Simulation summary

Q: What does r²SCAN+rVV10 with independent particles and HSE06's gap, at 589 nm give for CsGaSnS₄ (cesium gallium tin sulfide) [P2/c]?
A: The birefringence at 589 nm (if below the direct band gap) is 0.035 and the real part of the refractive index at 589 nm (provided the direct gap exceeds the photon energy) is 2.17.

Task: estimate the r²SCAN+rVV10 result for C₃₀H₂₀Co₂N₆O₈ [P1̄].
Answer: electron effective mass at 11° from the b axis 11 m₀

Q: What does r²SCAN with HSE06 band edges give for substitutional Mg on the Cu site (MgCu) in LiCuO (lithium copper oxide) [I4/mmm]?
A: The ZPL (h⁺ capture at q = 0) is 1.83 eV, the d_FC (hole capture, initial charge state 0) is 0.21 eV, the avg. phonon energy (h⁺ capture at q = 0) is 60 meV, the lower-bound estimate of the Huang–Rhys parameter S for hole trapping in charge state 0 is 3.4, the classical hole capture barrier from the configuration coordinate diagram (initial charge 0) is 3.22 eV and the emission peak energy for radiative hole capture in charge state 0 is 1.63 eV.

Task: estimate the r2SCAN result for Ta₂GeC [P6₃/mmc].
Answer: B_0 225 GPa